tin platinum sulfide (SnPt3S8) (C2/m); r²SCAN+rVV10; unit cell volume (24 atoms) 478.7 Å³; volume per atom 19.94 Å³
thallium gallium fluoride (TlGa2F7) (C2/m); r²SCAN+rVV10; unit cell volume 559.6 Å³; number of atoms in the cell 40
cadmium indium gallium oxide (Cd2InGaO5) (P6_3/mmc); PBE; unit cell volume (Z = 2) 254.7 Å³
lead cadmium telluride (PbCdTe2) (R3m); LDA; unit cell volume (hexagonal axes) 424.8 Å³; number of formula units Z 3; volume per atom 35.40 Å³
intermetallic Ta4NiCo (I422); BEEF-vdW; unit cell volume 188.5 Å³; number of atoms in the cell 12
FeIr4 (I4/mmm); r²SCAN; unit cell volume 138.1 Å³; number of atoms in the cell 10
intermetallic CaAg2In (I4/mmm); GAM; unit cell volume 186.7 Å³; number of atoms in the cell 8
potassium silver gold chloride (K3Ag2AuCl6) (C2/m); HSE06; unit cell volume 932.6 Å³; number of formula units Z 2
ordered Ba0.25Ca0.75Pb2 (R32); HISS; unit cell volume (hexagonal axes) 1328 Å³; number of atoms in the cell 36
stannite Cu2CdSnSe4 (I-42m); r²SCAN; unit cell volume 392.8 Å³; number of formula units Z 2
silver zinc gallium sulfide (AgZn2GaS4) (I-42m); r²SCAN; unit cell volume (Z = 2) 328.1 Å³; volume per atom 20.51 Å³
SrLaAgCu (F-43m); PBEsol; unit cell volume 407.9 Å³; number of atoms in the cell 16
CuF2O2Sr2 (I4/mmm); r²SCAN; unit cell volume 197.7 Å³; number of formula units Z 2; volume per atom 14.12 Å³
intermetallic AlAg (C2/m); EAM (force field); unit cell volume 133.7 Å³; number of atoms in the cell 8; volume per atom 16.71 Å³
MgCo3Al2 (P4/mmm); PBEsol; unit cell volume (6 atoms) 71.30 Å³
SrCaMn2Bi2H2 (Pmma); HSE06; unit cell volume 353.1 Å³; number of formula units Z 2; volume per atom 22.07 Å³